DFT results

crystal	space group	system	theory	remark	result
NNaO	P2<sub>1</sub>/c	carbon substituting for oxygen (CO), 4e Wyckoff site, (x, y, z) = (0.27, 0.55, 0.18)	r2SCAN with HSE06 band edges	-	no. of unpaired electrons for defect charge +2 0.00; no. of unpaired electrons for defect charge +1 1; no. of unpaired electrons for defect charge 0 0.00; no. of unpaired electrons for defect charge -1 1
perovskite LaO<sub>3</sub>Tm	-	chlorine substituting for oxygen (ClO), 4c lattice site at (0.45, 0.25, 0.62) in reduced coordinates	r2SCAN with HSE06 band edges	further charges may be stable	no. of unpaired electrons for defect charge +1 0.00; no. of unpaired electrons for defect charge 0 1
In<sub>2</sub>Te<sub>3</sub>	I4<sub>1</sub>md	antimony substituting for tellurium (SbTe), at (0, 0.24, 0.23) on the 8b Wyckoff position	r2SCAN+rVV10 with HSE06 band edges	-	no. of unpaired electrons for defect charge +1 0.00; no. of unpaired electrons for defect charge 0 1; no. of unpaired electrons for defect charge -1 0.00
ordered MgSn<sub>0.5</sub>Ge<sub>0.5</sub>P<sub>2</sub>	I-4	antimony substituting for tin (SbSn)	r2SCAN with HSE06 band edges	-	no. of unpaired electrons for defect charge +1 0.00; no. of unpaired electrons for defect charge 0 1; no. of unpaired electrons for defect charge -1 0.00
pyrochlore Y2Ge2O7	Fd-3m	Mg on Y's site	r2SCAN with HSE06 band edges	further charges may be stable	no. of unpaired electrons for defect charge 0 1; no. of unpaired electrons for defect charge -1 0.00
HgZnSe2	Pna21	Zn vacancy	r2SCAN+rVV10 with HSE06 band edges	-	no. of unpaired electrons for defect charge +2 0.00; no. of unpaired electrons for defect charge 0 0.00; no. of unpaired electrons for defect charge -1 1; no. of unpaired electrons for defect charge -2 0.00
Bi<sub>2</sub>CaMg<sub>2</sub>	P-3m1	oxygen substituting for bismuth (OBi)	r2SCAN+rVV10 with HSE06 band edges	-	no. of unpaired electrons for defect charge +1 0.00; no. of unpaired electrons for defect charge 0 1; no. of unpaired electrons for defect charge -1 0.00
CaGeO3 perovskite	Pnma	Ca vacancy	r2SCAN with HSE06 band edges	-	no. of unpaired electrons for defect charge +2 0.00; no. of unpaired electrons for defect charge -1 1; no. of unpaired electrons for defect charge -2 0.00
cristobalite-like GeSe<sub>2</sub>	I-42d	germanium self-interstitial (Ge<sub>i</sub>)	r2SCAN+rVV10 with HSE06 band edges	-	no. of unpaired electrons for defect charge +2 0.00; no. of unpaired electrons for defect charge 0 0.00; no. of unpaired electrons for defect charge -1 1; no. of unpaired electrons for defect charge -2 0.00
CdZnTe2	P-4m2	interstitial Cd	r2SCAN+rVV10 with HSE06 band edges	further charges may be stable	no. of unpaired electrons for defect charge +2 0.00; no. of unpaired electrons for defect charge +1 1; no. of unpaired electrons for defect charge 0 0.00
BaN<sub>2</sub>Zr	P4/nmm	nitrogen self-interstitial (N<sub>i</sub>)	r2SCAN with HSE06 band edges	further charges may be stable	no. of unpaired electrons for defect charge +2 1; no. of unpaired electrons for defect charge +1 2; no. of unpaired electrons for defect charge 0 1; no. of unpaired electrons for defect charge -1 0.00
C<sub>15</sub>H<sub>13</sub>F	Cc	vacancy on the hydrogen sublattice (VH), 4a site at (0.3, 0.29, 0.17)	r2SCAN+rVV10 with HSE06 band edges	-	no. of unpaired electrons for defect charge 0 1; no. of unpaired electrons for defect charge -1 0.00
Al<sub>2</sub>As<sub>4</sub>Ca<sub>3</sub>	C2/c	aluminum antisite on the arsenic site (AlAs), Wyckoff position 8f (0.11, 0.33, 0.48)	r2SCAN with HSE06 band edges	-	no. of unpaired electrons for defect charge +2 0.00; no. of unpaired electrons for defect charge +1 1; no. of unpaired electrons for defect charge -1 1; no. of unpaired electrons for defect charge -2 0.00
ordered Ba<sub>0.5</sub>Sr<sub>0.5</sub>CuSeF	P4mm	vacancy on the selenium sublattice (VSe), 1a site at (0, 0, 0.5)	r2SCAN with HSE06 band edges	-	no. of unpaired electrons for defect charge +2 0.00; no. of unpaired electrons for defect charge 0 0.00; no. of unpaired electrons for defect charge -1 1; no. of unpaired electrons for defect charge -2 0.00
cristobalite-type BAsO4	I-4	As vacancy	r2SCAN with HSE06 band edges	further charges may be stable	no. of unpaired electrons for defect charge +3 2; no. of unpaired electrons for defect charge +2 1; no. of unpaired electrons for defect charge +1 0.00; no. of unpaired electrons for defect charge -1 0.00; no. of unpaired electrons for defect charge -3 0.00; no. of unpaired electrons for defect charge -5 0.00
AgRbSe<sub>4</sub>	P2<sub>1</sub>2<sub>1</sub>2<sub>1</sub>	vacancy on the silver sublattice (VAg)	r2SCAN+rVV10 with HSE06 band edges	From another starting structure this defect rearranged the whole cell, so a lower form exists, its energies are upper limits, and its levels may be wrong	no. of unpaired electrons for defect charge +1 0.00; no. of unpaired electrons for defect charge 0 1; no. of unpaired electrons for defect charge -1 0.00
O<sub>7</sub>S<sub>3</sub>Si<sub>2</sub>Y<sub>4</sub>	I4<sub>1</sub>/amd	zirconium substituting for yttrium (ZrY), 16g site at (0.17, 0.42, 0.88)	r2SCAN with HSE06 band edges	further charges may be stable	no. of unpaired electrons for defect charge +1 0.00; no. of unpaired electrons for defect charge 0 1
K2CdO2	Pbcn	K on Cd's site	r2SCAN with HSE06 band edges	further charges may be stable	no. of unpaired electrons for defect charge 0 1; no. of unpaired electrons for defect charge -1 0.00
AlO<sub>6</sub>Y<sub>3</sub>	Cmc2<sub>1</sub>	silicon substituting for aluminum (SiAl)	r2SCAN with HSE06 band edges	-	no. of unpaired electrons for defect charge +1 0.00; no. of unpaired electrons for defect charge 0 1; no. of unpaired electrons for defect charge -1 0.00
BeCu<sub>2</sub>S<sub>4</sub>Sn	I-42m	vacancy on the tin sublattice (VSn)	r2SCAN with HSE06 band edges	further charges may be stable	no. of unpaired electrons for defect charge +1 1
Si	-	chromium interstitial defect (Cr<sub>i</sub>)	r2SCAN with HSE06 band edges	-	no. of unpaired electrons for defect charge +1 5; no. of unpaired electrons for defect charge 0 4
Co<sub>3</sub>O<sub>6</sub>Y	C2/m	vanadium substituting for cobalt, Wyck. 4h, x/a = 0, y/b = 0.17, z/c = 0.5	r2SCAN with HSE06 band edges	-	no. of unpaired electrons for defect charge +2 0.00; no. of unpaired electrons for defect charge +1 1; no. of unpaired electrons for defect charge 0 2; no. of unpaired electrons for defect charge -1 5; no. of unpaired electrons for defect charge -3 5
Cu2GaAlTe4	I-4	Si on Ga's site	r2SCAN+rVV10 with HSE06 band edges	-	no. of unpaired electrons for defect charge +1 0.00; no. of unpaired electrons for defect charge 0 1; no. of unpaired electrons for defect charge -1 0.00
MgSi2B12	Pnma	Al on Si's site, site 4c at 0.08 0.25 0.87	r2SCAN with HSE06 band edges	-	no. of unpaired electrons for defect charge 0 1; no. of unpaired electrons for defect charge -1 0.00
B<sub>4</sub>HoMo	Pbam	vacancy on the molybdenum sublattice (VMo)	r2SCAN with HSE06 band edges	further charges may be stable	no. of unpaired electrons for defect charge -1 1; no. of unpaired electrons for defect charge -2 0.00
CaSc2O4	Cmcm	Fe on Sc's site	r2SCAN with HSE06 band edges	-	no. of unpaired electrons for defect charge +2 3; no. of unpaired electrons for defect charge +1 4; no. of unpaired electrons for defect charge 0 5; no. of unpaired electrons for defect charge -1 4
As<sub>2</sub>BaO<sub>8</sub>Zn<sub>2</sub>	P2<sub>1</sub>/c	lithium substituting for zinc (LiZn), 4e Wyckoff site, (x, y, z) = (0.43, 0.08, 0.72)	r2SCAN with HSE06 band edges	further charges may be stable	no. of unpaired electrons for defect charge 0 1; no. of unpaired electrons for defect charge -1 0.00
Pt<sub>2</sub>Se<sub>3</sub>Tl	P-3m1	oxygen substituting for selenium (OSe)	r2SCAN with HSE06 band edges	-	no. of unpaired electrons for defect charge 0 0.00; no. of unpaired electrons for defect charge -1 1; no. of unpaired electrons for defect charge -2 0.00
FeSe2	Pa-3	Fe vacancy	r2SCAN with HSE06 band edges	further charges may be stable	no. of unpaired electrons for defect charge +4 2; no. of unpaired electrons for defect charge +3 1; no. of unpaired electrons for defect charge +2 4; no. of unpaired electrons for defect charge +1 3; no. of unpaired electrons for defect charge 0 2; no. of unpaired electrons for defect charge -1 1
double perovskite Ba<sub>2</sub>DyO<sub>6</sub>Sb	-	potassium substituting for barium (KBa)	r2SCAN with HSE06 band edges	further charges may be stable	no. of unpaired electrons for defect charge 0 1; no. of unpaired electrons for defect charge -1 0.00
Ba2ScSbO6	Fm-3m	Sb vacancy	r2SCAN with HSE06 band edges	further charges may be stable	no. of unpaired electrons for defect charge +3 0.00; no. of unpaired electrons for defect charge +2 1; no. of unpaired electrons for defect charge 0 1; no. of unpaired electrons for defect charge -1 0.00; no. of unpaired electrons for defect charge -5 0.00
BaMg(CO3)2	R-3	Mg vacancy	r2SCAN with HSE06 band edges	-	no. of unpaired electrons for defect charge 0 0.00; no. of unpaired electrons for defect charge -1 1; no. of unpaired electrons for defect charge -2 0.00